Calculated properties

With r2SCAN+U, we obtain for KMnP3O9 in P-6c2 a mass per unit volume of 2.81 g cm⁻³ and an E_hull (compound itself excluded from the hull) of -5 meV per atom.